Computed values

W₃Mo₂S₆Se₄ (space group Cm) by r²SCAN+D3(BJ) => mean interlayer spacing ⟨d⟩ 6.346 angstrom